[r2SCAN meta-GGA] amorphous Si65Y22La13 oxide (remark: a learned potential made the glass): formation energy = -3.216 eV/atom
[r2SCAN meta-GGA] Cs2WO4 in Pnma, (001) surface: surface ionization energy = 5.70 eV
[r²SCAN+rVV10] monoclinic BiY4AsTe2 in No. 10: interband ε2 (3 eV) = 7.4, interband ε2 (5 eV) = 9.9
[r2SCAN meta-GGA] amorphous B2O3 on InGaP2 (remark: a learned potential made the glass; this method failed its lab check): insulator density = 1.553 g/cm³, insulator's optical permittivity = 1.930
[r²SCAN+rVV10] trigonal PtTeS in No. 156: resistivity times mean free path along worst axis = 40.0 ×10⁻¹⁶ Ω m²
[r2SCAN meta-GGA] monoclinic InIr3La6 in No. 11, 193Ir Mössbauer parameters: mean isomer shift against Ir metal = 3.48 mm/s
[r²SCAN+U+rVV10] monoclinic CoCl2·4H2O in No. 14: mean Bader charge (Co) = 1.43 e, mean Bader charge (O) = -1.25 e, mean Bader charge (H) = 0.63 e, mean Bader charge (Cl) = -0.73 e
[r2SCAN meta-GGA] rhombohedral Ti9Zn2CdHgN8 in No. 160: formation energy = -1.51 eV per atom
[PBE0] α-Al2O3 in R-3c, C on Al's site next to C on Al's site (remark: the host may rearrange around C_Al–C_Al(0); C_Al–C_Al(0) may not be converged): transition level above valence band (+2/0) = 3.20 eV, transition level above valence band (0/-2) = 5.77 eV
[r²SCAN with HSE06 band edges] orthorhombic PdZnSr2O5 in No. 36, vacant oxygen site, at (0, 0.36, 0.68), Wyckoff 4a: unpaired electrons (charge +1) = 1, unpaired electrons (charge 0) = 0.00
[r²SCAN+U and HSE06] orthorhombic KNiPO4 (potassium nickel phosphate) in No. 33: static dielectric constant = 5.7
[r2SCAN meta-GGA] tetragonal Mo4Ta3Ti in No. 123: resistivity times mean free path along worst axis = 5.98 ×10⁻¹⁶ Ω m²
[r2SCAN meta-GGA] monoclinic Ca3SiN3F in No. 15: electron mass (at 4° from the normal to the bc plane) = 0.44 m_e, electron mass (at 4° from c) = 0.58 m_e, electron mass (along b) = 0.60 m_e
[r2SCAN meta-GGA] cubic InRhP in No. 216: formation energy = -0.23 eV per atom
[PET-MAD-S 1.6 (machine-learned potential)] Zn3Al3Sb2AsSe3 in Cm: volume = 25.1 Å³ per atom
[r2SCAN meta-GGA] Ca3GeN in Pm-3m: site moments (Ge) = 0.30 μB
[r2SCAN meta-GGA] calcite-type aluminum orthoborate, at a temperature of 600 K: frequency below which heat is carried (50%) = 222 cm-1, frequency below which heat is carried (90%) = 401 cm-1
[r2SCAN meta-GGA] monoclinic RuScCaSrO6 in No. 4, (001)-oriented surface: surface ionization energy = 4.43 eV
[r2SCAN meta-GGA] hexagonal Ni4HoB in No. 191: plasma frequency = 3.65 eV, rms Fermi velocity = 4.14 ×10⁵ m/s, resistivity times mean free path = 16.0 ×10⁻¹⁶ Ω m², lowest plasma frequency = 2.81 eV, highest plasma frequency = 4.93 eV, resistivity times mean free path along best axis = 9.17 ×10⁻¹⁶ Ω m²
[r2SCAN meta-GGA] orthorhombic Ga4IrRhY2 in No. 38: states at the Fermi level per eV per atom of its element (Y 4d) = 0.80, states at the Fermi level per eV per atom of its element (Rh 4d) = 0.54, states at the Fermi level per eV per atom of its element (Ir 5d) = 0.57, states at the Fermi level per eV per atom of its element (Ga 4s) = 0.046, states at the Fermi level per eV per atom of its element (Ga 4p) = 0.45
[r2SCAN meta-GGA] VNi3Se4 in P-43m: lowest optical phonon at the zone centre (negative if imaginary) = 79.58 cm⁻¹
[r2SCAN meta-GGA] orthorhombic AlScN2 in No. 26: static dielectric constant = 11.9
[r²SCAN shifted to the HSE06 gap] monoclinic LiV3O8 (lithium trivanadate) in No. 11: refractive index at long wavelengths = 2.31, electronic permittivity = 5.32, refractive index at 589 nm = 2.43, birefringence at long wavelengths = 0.283, birefringence at 589 nm = 0.342, Abbe number = 13
[r2SCAN meta-GGA] monoclinic Ni4CoBa2Ge4 in No. 12: magnetic moment = 0.00 μB per atom